Formula; Space group; Functional; Remark; Result
MoNbSi₂Y₂; P4̄m2; optB88-vdW; doubtful; "volume of the unit cell 120.3 Å³; number of formula units Z 1; volume per atom 20.05 Å³"
cubic strontium stannate; Pm3̄m; PW91; -; "conventional cell volume (5 atoms) 68.71 Å³; volume per atom 13.74 Å³"